First-principles data

r²SCAN run on SrRh2Zn2 (I4/mmm) finished: E_coh = 3.49 eV atom⁻¹, D(EF) = 0.54 per eV per atom, band value of the electronic specific heat coefficient = 6.30 mJ/(mol K²), density = 7.46 g/cc
r²SCAN run on In (Cmcm) finished: E_coh = 2.39 eV atom⁻¹, D(EF) = 0.44 per eV per atom, band value of the electronic specific heat coefficient = 1.04 mJ/(mol K²), density = 7.15 g/cc [lab value: In (I4/mmm): Sommerfeld coefficient 1.66 mJ/(mol K²); In (distorted fcc, I4/mmm): density 7.3 g/cm³; In (tetragonal, I4/mmm): cohesive energy 2.49 eV per atom]
r²SCAN run on Ti5ZnBi3 (P63/mcm) finished: E_coh = 3.78 eV atom⁻¹, D(EF) = 0.49 per eV per atom, band value of the electronic specific heat coefficient = 10.44 mJ/(mol K²), density = 9.09 g/cc, E_form (SOC) = -0.213 eV atom⁻¹
r²SCAN run on La2CoNi3As4 (P-4m2) finished: E_coh = 4.70 eV atom⁻¹, D(EF) = 0.26 per eV per atom, band value of the electronic specific heat coefficient = 6.1 mJ/(mol K²), density = 7.90 g/cc
r²SCAN run on ZnIn8 (I4/mmm) finished: E_coh = 2.25 eV atom⁻¹, D(EF) = 0.34 per eV per atom, band value of the electronic specific heat coefficient = 7.11 mJ/(mol K²), density = 7.28 g/cc
r²SCAN run on In5Al (Cm) finished: E_coh = 2.53 eV atom⁻¹, D(EF) = 0.43 per eV per atom, band value of the electronic specific heat coefficient = 6.12 mJ/(mol K²), density = 6.61 g/cc
r²SCAN run on MgIn2Sn (Cmmm) finished: E_coh = 2.45 eV atom⁻¹, D(EF) = 0.39 per eV per atom, band value of the electronic specific heat coefficient = 3.72 mJ/(mol K²), density = 6.21 g/cc, E_form (SOC) = -0.008 eV atom⁻¹
r²SCAN run on NiPd9Cu2 (P4/mmm) finished: E_coh = 4.14 eV atom⁻¹, D(EF) = 1.06 per eV per atom, band value of the electronic specific heat coefficient = 30.1 mJ/(mol K²), density = 11.22 g/cc
r²SCAN run on In4Sn3 (R-3m) finished: E_coh = 2.69 eV atom⁻¹, D(EF) = 0.51 per eV per atom, band value of the electronic specific heat coefficient = 8.40 mJ/(mol K²), density = 6.76 g/cc, E_form (SOC) = 0.072 eV atom⁻¹
r²SCAN run on Nb3MoMn8 (P1) finished: E_coh = 4.23 eV atom⁻¹, D(EF) = 0.77 per eV per atom, band value of the electronic specific heat coefficient = 21.8 mJ/(mol K²), density = 7.84 g/cc
r²SCAN run on LaPuN2 (R-3m) finished: E_coh = 5.73 eV atom⁻¹, D(EF) = 0.44 per eV per atom, band value of the electronic specific heat coefficient = 4.16 mJ/(mol K²), density = 10.28 g/cc, E_form (SOC) = -1.575 eV atom⁻¹
r²SCAN run on Cr2RhIr (Cmmm) finished: E_coh = 5.08 eV atom⁻¹, D(EF) = 1.08 per eV per atom, band value of the electronic specific heat coefficient = 10.20 mJ/(mol K²), density = 12.17 g/cc, E_form (SOC) = -0.198 eV atom⁻¹
r²SCAN run on CeCd11 (Pm-3m) finished: E_coh = 1.50 eV atom⁻¹, D(EF) = 0.30 per eV per atom, band value of the electronic specific heat coefficient = 8.4 mJ/(mol K²), density = 8.38 g/cc
r²SCAN run on VCuZn (Cmme) finished: E_coh = 3.36 eV atom⁻¹, D(EF) = 0.59 per eV per atom, band value of the electronic specific heat coefficient = 4.20 mJ/(mol K²), density = 7.78 g/cc
r2SCAN+rVV10 run on GdPo (P-6m2) finished: E_coh = 4.65 eV atom⁻¹, D(EF) = 0.13 per eV per atom, band value of the electronic specific heat coefficient = 0.60 mJ/(mol K²), density = 9.45 g/cc, E_form (SOC) = -1.177 eV atom⁻¹